Simulation summary

DFT (r2SCAN) predicts that Sr2AgSn3 (Cm, No. 8) has a volume of the unit cell (12 atoms) of 348.1 Å³. hybrid DFT (HSE06) gives zircon-type ScVO4 a volume of the unit cell (24 atoms) of 281.6 Å³ and a volume per atom of 11.73 Å³.